formula; space group; system; functional; remark; result
In₂O₇Si₂; C2/m; +0.8% uniaxial deformation along [001]; GGA-PBEsol; -; "elastic strain energy 0.301 meV/atom; uniaxial normal stress (compression negative) 1.159 GPa"
GaInTe; P3m1; [0001] axis strained by +2%, remaining dimensions unchanged; r²SCAN; -; softest optical mode frequency at q = 0 (negative if unstable) 61.89 cm⁻¹
ZrTiO4; I41md; -; r²SCAN; -; energy separation between the two highest valence bands 0.49 eV
K₂Ni₂NpS₄; C2/m; -; r²SCAN; -; "electron m* (∥ b) 1.8 m₀; effective electron mass at 10° to the a* axis 3.6 m₀; electron m* at 10° relative to the c axis 11 m₀"
Ca₃NiZn₃; C2/m; -; r²SCAN; -; "average Bader charge of Ca 1.31 e; average Bader charge of Ni -1.02 e; average Bader charge of Zn -0.97 e"
PtS₄Ti; C2/m; -; r2SCAN+rVV10 shifted to the HSE06 gap; -; "n_b(589 nm) 2.13; real part of the refractive index at 589 nm with the electric field 37° off the a axis 3.41; principal index of refraction at λ = 589 nm with vibration direction 12° from c 4.05"
NiO₄PtZn; Imma; -; r2SCAN+U; -; "elastic stiffness constant C44 73.7 GPa; elastic stiffness constant C55 59.5 GPa; elastic stiffness constant C66 47.4 GPa"
SrAgIn11; C2/m; -; r²SCAN; -; "interband ε_2 at 0.5 eV 164; interband ε_2 at 0.75 eV 122; interband ε_2 at 1 eV 95; interband ε_2 at 1.25 eV 68; interband ε_2 at 1.5 eV 44; interband ε_2 at 2 eV 24"
Ba₄O₅Sr; I4/m; -; r2SCANh; -; calculated energy band gap 3.28 eV
Ga2O(PO4); P-1; -; r²SCAN; -; "EFG tensor eigenvalue V_zz for P 1.85 ×10²¹ V/m²; quadrupole asymmetry parameter for phosphorus 0.90"
Cr3Ga; Pm-3n; (111) surface, ending in half a plane of Cr over Ga; r²SCAN; -; scalar surface stress ½ Tr f (positive if tensile) 0.8 N/m
GaV; P2₁/m; -; r²SCAN; -; "mean V Bader volume 12.1 Å3; mean Ga Bader volume 16.6 Å3"
LaFeGe2; Cmmm; -; r²SCAN; -; net spin moment 0.00 μ_B/atom
BSe₅Y₆; C2/m; -; r²SCAN; -; "interband ε_2 at 3 eV 3.9; interband ε_2 at 5 eV 7.9"
LiCoN; Pnma; -; r²SCAN; -; "magnitude of the Co quadrupole coupling constant 68.7 MHz; highest pure quadrupole resonance frequency of cobalt 13.5 MHz; EFG tensor eigenvalue V_zz for N 1.37 ×10²¹ V/m²; quadrupole asymmetry parameter for nitrogen 0.45; magnitude of the N quadrupole coupling constant 0.679 MHz; highest pure quadrupole resonance frequency of nitrogen 0.586 MHz"
BaBi₂Mg₂; P3̄m1; Li(Mg) defect; HSE; -; "E(-/0) - E_VBM 0.02 eV; E_CBM - E(-/0) 1.10 eV"
melt-quenched amorphous Ge₂₅Si₇Te₆₈; -; -; a learned potential; -; "mass density ρ_m 5.078 g/cm^3; total atomic number density 28.608 atoms/nm³; mean coordination number (MCN) 2.715"
amorphous Ti51Bi49 oxide; -; -; r2SCAN+rVV10; a learned potential made the glass; "harmonic phonon specific heat at 500 K 0.401 J g⁻¹ K⁻¹; harmonic phonon specific heat at 600 K 0.413 J g⁻¹ K⁻¹"
Bi₇Nb₃O₁₈; P1; small hole polaron; r²SCAN; -; "self-trapping energy E_ST 0.53 eV; energy level above the valence band maximum 1.28 eV; lattice distortion energy 0.75 eV"
GaHf₄N₂Sn; P6̄m2; -; GGA-PBEsol; -; softest optical mode frequency at q = 0 (negative if unstable) 55.37 cm⁻¹
HgInPSe; R3m; holes; r2SCAN with spin–orbit coupling; The undoped crystal's own electrons and holes change the coefficient by 10 μV/K or more up to 10¹⁸ per cm³ at 300 K, up to 10¹⁹ at 600 K and up to 10¹⁹ at 900 K, and the second set's often at heavier doping and lower temperature too. Those values, of which some even have their sign reversed, hang on the gap, and on giving electrons and holes the same relaxation time. r2SCAN usually makes a gap too narrow. HSE06 gives these bands a gap of 0.55 eV; "thermopower at 600 K for a doping level of 1e+18 cm⁻³ -56 μV K⁻¹; thermopower at 600 K for a doping level of 1e+19 cm⁻³ 329 μV K⁻¹; thermopower at 600 K for a doping level of 1e+20 cm⁻³ 206 μV K⁻¹; thermopower at 600 K for a doping level of 1e+21 cm⁻³ 83 μV K⁻¹"
Au₉In₂Sr; R3̄m; -; r²SCAN; -; "nearest-neighbour Au–Au distance 2.76 Å; distance between the nearest gold and indium atoms 3.22 Å; distance between the nearest strontium and gold atoms 3.26 Å"
Hf₅MoRu₄; P4/mmm; -; r²SCAN; -; ΔH_f -0.69 eV/atom
CaCd₂P₂; P3̄m1; -2% equibiaxial strain in (0001); GGA-PBEsol; doubtful; "direction-averaged optical dielectric constant 11.90; isotropically averaged refractive index n(λ → ∞) 3.449"